Simulation summary

Q: What does DFT (r2SCAN) give for Bi1 F6 Li1 (R3̄, rhombohedral) (at a temperature of 300 K)?
A: The phonon frequency at 50% of cumulative κ_lat (grain size 100 nm) is 44 cm⁻¹ and the phonon frequency at 90% of cumulative κ_lat (grain size 100 nm) is 202 cm⁻¹.